GGA-PBEsol run on Ta5Nb5C2N3 (space group P3m1) finished: C33 = 457.9 GPa, C44 = 114.6 GPa, isotropic Poisson ratio (VRH) = 0.290
r²SCAN+rVV10 with HSE06 band edges run on CuInGeSe₄ (space group I-4), point defect Cu_In, growth conditions giving the lowest defect formation energy (remark: further charges may be stable) finished: defect formation energy of the -1 charge state for E_F at the valence band edge = 1.40 eV, defect formation energy of the -2 charge state for E_F at the valence band edge = 2.53 eV, defect formation energy of the -3 charge state for E_F at the valence band edge = 4.97 eV, defect formation energy of the -4 charge state for E_F at the valence band edge = 6.74 eV
r²SCAN run on Y₅RuRh₄ (space group P4/mmm) finished: Y 4d contribution to N(E_F) in states per eV per Y atom = 0.27, Ru 4d contribution to N(E_F) in states per eV per Ru atom = 0.28, Rh 4d contribution to N(E_F) in states per eV per Rh atom = 0.30
GGA-PBEsol run on CeHg (space group Pm-3m) finished: net spin moment = 0.66 μB per atom
r²SCAN+rVV10 with HSE06 band edges run on sphalerite ZnTe, point defect V_Te, growth conditions giving the lowest defect formation energy finished: defect formation energy of the +2 charge state for E_F at the valence band edge = 0.77 eV, defect formation energy of the +1 charge state for E_F at the valence band edge = 2.09 eV, defect formation energy of the 0 charge state for E_F at the valence band edge = 2.47 eV
HSE run on Ni9InSb2 (space group P-3m1) finished: ΔH_f = -0.14 eV/atom
PET-OMAD-S (machine-learned potential) run on ordered Cd₀.₈Zn₀.₂S₀.₂Te₀.₂Se₀.₆ (space group C2), +2.4% [010] uniaxial strain finished: E(ε) − E(0) = 1.321 meV atom⁻¹, stress along the uniaxial loading direction (positive for tension) = 0.673 GPa
r²SCAN run on V5Se4 (space group I4/m), no spin finished: cell volume per atom = 17.0 A^3/atom